With r²SCAN, we obtain for monoclinic Sc<sub>2</sub>WC<sub>2</sub> in C2/c, No. 15 an average volume per atom of 14.0 A^3/atom. With SevenNet-0 (machine-learned potential), we obtain for monoclinic ordered Zr<sub>2</sub>Te<sub>0.5</sub>Se<sub>0.5</sub> in C2/m, No. 12 an average volume per atom of 23.3 A^3/atom.